DFT results

Crystal  Symmetry  Theory  Direct optical absorption onset E_onset at 1 μm⁻¹ [eV]  Calculated offset of the absorption onset above the band gap [eV]  Direct optical absorption onset E_onset at 10 μm⁻¹ [eV]  Direct absorption coefficient at 589 nm [per μm]  Theoretical maximum power conversion efficiency of a 0.5 μm thick solar cell from direct absorption [%]
Ba2CeO4  I4/mmm, No. 139  r²SCAN shifted to the HSE06 gap  4.51  0.14  5.11  0.00  0.0
NASICON-type Na4Zr2Ge3O12  -  r²SCAN shifted to the HSE06 gap  6.17  0.58  6.65  0.00  0.0